Calculated properties

- Pt3Si [Pnma]: r2SCAN meta-GGA average QTAIM charge of Pt -0.57 e, average QTAIM charge of Si 1.70 e